With r²SCAN, we obtain for rhombohedral Nb2CAl (space group R-3m) a unit cell volume (hexagonal axes) of 177.5 Å³ and a number of formula units Z of 3. With r²SCAN, we obtain for tetragonal intermetallic Ti2ZnGa (space group P4/mmm) a unit cell volume of 62.16 Å³, a number of atoms in the cell of 4 and a volume per atom of 15.54 Å³.